Compound; Symmetry; Case; experiment; Functional; Result
CaCuCrS3; P21/m; -; -; r²SCAN; magnetization M 0.00 Bohr magnetons per atom
MgSnO3 (magnesium metastannate); R3c, no. 161; (11-20) surface; -; r²SCAN; γ_surf 1.78 J m⁻²
Ca1 Ga1 Zn2; R-3m, no. 166; -; -; r²SCAN; "elastic stiffness coefficient c33 66.23 GPa; elastic stiffness coefficient c44 20.65 GPa; Poisson's ratio (Voigt–Reuss–Hill average) 0.281; vL (polycrystal) 4.236 km s⁻¹; polycrystalline transverse sound velocity 2.339 km s⁻¹; ΘD (elastic) 282.9 K"
Rb2 Se3 Ti1; Cmcm, no. 63; -; -; HSE06; "computed min. direct gap 1.66 eV; computed E_gap with SO coupling 1.65 eV"
Ta1 W1; Cm, no. 8; -; -; r²SCAN; Im(ε) at 633 nm 22
Ca2Al2SiO7 (C2AS); P21, no. 4; -; Ca2Al2SiO7 (gehlenite, P-421m): static permittivity = 8.2 (298 K, at 1 MHz); r²SCAN; static dielectric constant κ 9.4
Na2 O6 Rb3 Re1; C2/m, no. 12; -; -; r²SCAN; energy separation between the two highest valence bands 0.07 eV
Nb2 Ru1 (001) surface; I4/mmm, no. 139; film 9.6 angstroms in thickness; -; optB88-vdW; electronic density of states near the Fermi level (within about 0.2 eV) 1.549 states/eV per atom
SrLaAgTe2S; Cmcm; -; -; r2SCAN+SOC; "equilibrium electron-hole pair density of the undoped crystal at 600 K 6.5e+14 cm⁻³; equilibrium electron-hole pair density of the undoped crystal at 900 K 5.8e+16 cm⁻³"
Al3 Hf1 Ru4; Pmmm, no. 47; -; -; r²SCAN; average interband ε₂ between 800 and 2500 nm 22
KMgSb; P4/nmm; -; -; r2SCAN and r2SCAN+rVV10; frequency of the highest polar LO mode 274 cm^-1
Rh4 Sb3 Sr2 Y1; P-4m2, no. 115; -; -; r²SCAN; N(EF) 0.49 per eV per atom